Nb₄Al₃Mo₂ (P3̄m1, trigonal)
functional: PBEsol
conventional cell volume (9 atoms): 146.4 Å³

LiO (Pnma, orthorhombic)
functional: PBEsol
conventional cell volume: 129.0 Å³
number of atoms in the cell: 16